Task: estimate the SevenNet-l3i5 (machine-learned potential) result for lead mercury tin sulfide (Pb2HgSn3S6) in C2/m, #12.
Answer: formation energy -0.40 eV/atom

Q: What does r²SCAN+SOC give for CaSnSe2 in C2/m?
A: The volume is 26.8 Å³/atom.

Q: What does r²SCAN+rVV10 give for bismuth copper hafnium sulfide (Bi2CuHfS5) in Cmc21, #36?
A: The electrons per atom (filled shells, Bi 6s) is 1.9, the band centre from the Fermi level (filled shells, Bi 6s) is -11.41 eV, the electrons per atom (filled shells, Bi 6p) is 2.3, the electrons per atom (filled shells, Cu 3d) is 9.6, the band centre from the Fermi level (filled shells, Cu 3d) is -3.04 eV and the electrons per atom (filled shells, Hf 5d) is 2.7.

Task: estimate the DFT-PBEsol result for a (10-11) slab of palladium germanide (Pd3Ge4) in R-3m, #166.
Answer: surface energy 0.87 J/m2